First-principles data

crystal & space group & method & result \\
\hline
Fe2Co3Pt3Ni4 & P-1 & GGA-PBEsol & volume of the conventional unit cell (Z = 1) 142.5 Å³ \\
Ge23Hg4 & Pm-3n & r²SCAN & volume of the conventional unit cell (54 atoms) 1215 Å³; volume per atom 22.50 Å³ \\
MgTaIrZn & F-43m & r²SCAN & volume of the conventional unit cell 248.4 Å³; number of formula units Z 4; volume per atom 15.52 Å³ \\
LiAl(SO4)2 (lithium aluminium sulfate) & C2/m & r²SCAN & volume of the conventional unit cell (Z = 2) 258.5 Å³ \\
YV6W & P21/m & r²SCAN & volume of the conventional unit cell (80 atoms) 1287 Å³ \\
BaF7InMn & C2/c & PBE+U & volume of the conventional unit cell (40 atoms) 612.8 Å³; volume per atom 15.32 Å³ \\
SnGeSi6O16 & C2 & rigid-ion Morse (force field) & volume of the conventional unit cell 711.6 Å³; number of formula units Z 2 \\
As2Cu2Y & P-3m1 & AM05 & volume of the conventional unit cell 90.42 Å³; number of formula units Z 1 \\
Dy3Au4Zn2 & Pnma & r2SCAN+rVV10 & volume of the conventional unit cell 723.6 Å³; number of atoms in the cell 36 \\
LiHF2 (lithium hydrogen fluoride) & R-3m & r²SCAN & volume of the conventional unit cell (hexagonal axes) 101.4 Å³; number of atoms in the cell 12 \\
NSSc2 & P63/mmc & r²SCAN & volume of the conventional unit cell 115.1 Å³; number of formula units Z 2; volume per atom 14.39 Å³ \\
K3GdF6 & P21/c & AM05 & volume of the conventional unit cell 389.4 Å³; number of formula units Z 2 \\